Calculated properties

Crystal & Space group & Method & Remark & Result \\
\hline
SnMg$_{2}$SiP$_{4}$ & I$\bar{4}$ & r²SCAN & signs depend on the cell's orientation & Pockels tensor component r$_{63}$ (electronic part) 3.11 pm/V; Pockels tensor component r$_{41}$ (electronic part) 2.92 pm/V; Pockels tensor component r$_{51}$ (electronic part) 0.90 pm/V; Pockels tensor component r$_{13}$ (electronic part) 0.96 pm/V \\
AlInCu$_{2}$SeS$_{3}$ & P1 & r²SCAN & signs depend on the cell's orientation & Pockels tensor component r$_{23}$ (electronic part) 1.69 pm/V; Pockels tensor component r$_{42}$ (electronic part) 1.71 pm/V; Pockels tensor component r$_{41}$ (electronic part) -0.11 pm/V; Pockels tensor component r$_{52}$ (electronic part) -0.09 pm/V; Pockels tensor component r$_{63}$ (electronic part) -0.10 pm/V; Pockels tensor component r$_{22}$ (electronic part) 1.03 pm/V \\
SrCa2WN4 & Pmn21 & r²SCAN & signs depend on the cell's orientation & Pockels tensor component r$_{33}$ (electronic part) 1.21 pm/V; Pockels tensor component r$_{13}$ (electronic part) -1.03 pm/V; Pockels tensor component r$_{23}$ (electronic part) -0.81 pm/V; Pockels tensor component r$_{51}$ (electronic part) -1.03 pm/V; Pockels tensor component r$_{42}$ (electronic part) -0.79 pm/V \\
Ga$_{2}$CuAgO$_{4}$ & P$\bar{6}$m2 & r²SCAN & signs depend on the cell's orientation & Pockels tensor component r$_{22}$ (electronic part) -0.30 pm/V \\
Sn2IF3 & C2221 & r²SCAN & signs depend on the cell's orientation & Pockels tensor component r$_{41}$ (electronic part) -0.07 pm/V; Pockels tensor component r$_{52}$ (electronic part) -0.05 pm/V; Pockels tensor component r$_{63}$ (electronic part) -0.06 pm/V \\
Sr$_{3}$LaC$_{2}$N$_{4}$F$_{5}$ & Cm & r²SCAN & signs depend on the cell's orientation & Pockels tensor component r$_{31}$ (electronic part) 0.33 pm/V; Pockels tensor component r$_{42}$ (electronic part) -0.64 pm/V; Pockels tensor component r$_{62}$ (electronic part) -0.76 pm/V; Pockels tensor component r$_{51}$ (electronic part) -0.20 pm/V; Pockels tensor component r$_{23}$ (electronic part) -0.55 pm/V; Pockels tensor component r$_{21}$ (electronic part) -0.62 pm/V \\
BaAu2SnSe3S & P1 & r2SCAN and r2SCAN+rVV10 & signs depend on the cell's orientation & Pockels tensor component r$_{11}$ (electronic part) -2.47 pm/V; Pockels tensor component r$_{13}$ (electronic part) -1.32 pm/V; Pockels tensor component r$_{22}$ (electronic part) -1.82 pm/V; Pockels tensor component r$_{43}$ (electronic part) 1.02 pm/V; Pockels tensor component r$_{32}$ (electronic part) 1.03 pm/V; Pockels tensor component r$_{31}$ (electronic part) 0.61 pm/V \\